First-principles data

amorphous Nb₁₉.₄Ti₆.₂Ta₃.₈O₇₀.₅ by r2SCAN+rVV10 (remark: a learned potential made the glass) => harmonic heat capacity (100 K) 0.193 J/(g K), harmonic heat capacity (150 K) 0.292 J/(g K), harmonic heat capacity (200 K) 0.368 J/(g K), harmonic heat capacity (250 K) 0.426 J/(g K), harmonic heat capacity (300 K) 0.469 J/(g K), harmonic heat capacity (400 K) 0.526 J/(g K)
amorphous Zr₁₇.₅Bi₁₃.₆Nb₃.₈O₆₅ by r2SCAN+rVV10 (remark: a learned potential made the glass) => harmonic heat capacity (500 K) 0.388 J/(g K), harmonic heat capacity (600 K) 0.399 J/(g K)
amorphous Lu/Ti-doped HfO₂ (12 cation % Lu and 8 cation % Ti) by r2SCAN+rVV10 (remark: a learned potential made the glass) => harmonic heat capacity (500 K) 0.331 J/(g K), harmonic heat capacity (600 K) 0.342 J/(g K)
amorphous silver-germanium-arsenic-selenium (5 at.% Ag, 23 at.% Ge, 35 at.% As and 37 at.% Se) by r2SCAN+rVV10 (remark: a learned potential made the glass) => harmonic heat capacity (100 K) 0.222 J/(g K), harmonic heat capacity (150 K) 0.267 J/(g K), harmonic heat capacity (200 K) 0.288 J/(g K), harmonic heat capacity (250 K) 0.299 J/(g K), harmonic heat capacity (300 K) 0.306 J/(g K), harmonic heat capacity (400 K) 0.312 J/(g K)
amorphous Si:H (18 at.% H, mass density 2.341 g cm⁻³) by r2SCAN+rVV10 (remark: a learned potential made the glass) => harmonic heat capacity (100 K) 0.307 J/(g K), harmonic heat capacity (150 K) 0.473 J/(g K), harmonic heat capacity (200 K) 0.606 J/(g K), harmonic heat capacity (250 K) 0.704 J/(g K), harmonic heat capacity (300 K) 0.774 J/(g K), harmonic heat capacity (400 K) 0.863 J/(g K)
amorphous Al48Li35Si17 oxide by r2SCAN+rVV10 (remark: a learned potential made the glass) => harmonic heat capacity (100 K) 0.296 J/(g K), harmonic heat capacity (150 K) 0.495 J/(g K), harmonic heat capacity (200 K) 0.664 J/(g K), harmonic heat capacity (250 K) 0.801 J/(g K), harmonic heat capacity (300 K) 0.911 J/(g K), harmonic heat capacity (400 K) 1.06 J/(g K)
amorphous Al₂₉Hf₇.₄La₆.₉O₃₂.₉N₂₃.₈ by r2SCAN+rVV10 (remark: a learned potential made the glass) => harmonic heat capacity (100 K) 0.157 J/(g K), harmonic heat capacity (150 K) 0.249 J/(g K), harmonic heat capacity (200 K) 0.327 J/(g K), harmonic heat capacity (250 K) 0.390 J/(g K), harmonic heat capacity (300 K) 0.439 J/(g K), harmonic heat capacity (400 K) 0.506 J/(g K)
amorphous molybdenum-copper-aluminum (61 at.% Mo, 23 at.% Cu and 16 at.% Al) by DFT-r2SCAN (remark: a learned potential made the glass; some cells are partly ordered) => harmonic heat capacity (500 K) 0.313 J/(g K), harmonic heat capacity (600 K) 0.316 J/(g K)
amorphous Mo72Al28 by DFT-r2SCAN (remark: a learned potential made the glass; some cells are partly ordered) => harmonic heat capacity (500 K) 0.315 J/(g K), harmonic heat capacity (600 K) 0.318 J/(g K)
amorphous Si₁₇.₄Al₈.₇Ti₈.₇O₆₅.₂ by r2SCAN+rVV10 (remark: a learned potential made the glass) => harmonic heat capacity (100 K) 0.260 J/(g K), harmonic heat capacity (150 K) 0.411 J/(g K), harmonic heat capacity (200 K) 0.537 J/(g K), harmonic heat capacity (250 K) 0.641 J/(g K), harmonic heat capacity (300 K) 0.725 J/(g K), harmonic heat capacity (400 K) 0.848 J/(g K)
amorphous Zr₂₁.₂Hf₁₀.₈La₁.₇O₆₆.₄ by r2SCAN+rVV10 (remark: a learned potential made the glass) => harmonic heat capacity (100 K) 0.148 J/(g K), harmonic heat capacity (150 K) 0.228 J/(g K), harmonic heat capacity (200 K) 0.290 J/(g K), harmonic heat capacity (250 K) 0.336 J/(g K), harmonic heat capacity (300 K) 0.369 J/(g K), harmonic heat capacity (400 K) 0.411 J/(g K)
amorphous Zn₂₈.₂Hf₇.₃Sn₇.₃O₅₇.₃ by r2SCAN+rVV10 (remark: a learned potential made the glass) => harmonic heat capacity (100 K) 0.183 J/(g K), harmonic heat capacity (150 K) 0.264 J/(g K), harmonic heat capacity (200 K) 0.325 J/(g K), harmonic heat capacity (250 K) 0.369 J/(g K), harmonic heat capacity (300 K) 0.400 J/(g K), harmonic heat capacity (400 K) 0.439 J/(g K)
amorphous Fe75P15C10 by DFT-r2SCAN (remark: a learned potential made the glass) => harmonic heat capacity (500 K) 0.496 J/(g K), harmonic heat capacity (600 K) 0.504 J/(g K)
amorphous Ta₁₈.₈La₁₃.₆O₆₇.₅ by r2SCAN+rVV10 (remark: a learned potential made the glass) => harmonic heat capacity (100 K) 0.141 J/(g K), harmonic heat capacity (150 K) 0.200 J/(g K), harmonic heat capacity (200 K) 0.244 J/(g K), harmonic heat capacity (250 K) 0.277 J/(g K), harmonic heat capacity (300 K) 0.301 J/(g K), harmonic heat capacity (400 K) 0.333 J/(g K)
amorphous germanium-antimony-selenium (14 at.% Ge, 23 at.% Sb and 63 at.% Se) by r2SCAN+rVV10 (remark: a learned potential made the glass) => harmonic heat capacity (100 K) 0.204 J/(g K), harmonic heat capacity (150 K) 0.240 J/(g K), harmonic heat capacity (200 K) 0.257 J/(g K), harmonic heat capacity (250 K) 0.266 J/(g K), harmonic heat capacity (300 K) 0.271 J/(g K), harmonic heat capacity (400 K) 0.276 J/(g K)
amorphous Co₇B₃ by DFT-r2SCAN (remark: a learned potential made the glass) => harmonic heat capacity (500 K) 0.520 J/(g K), harmonic heat capacity (600 K) 0.531 J/(g K)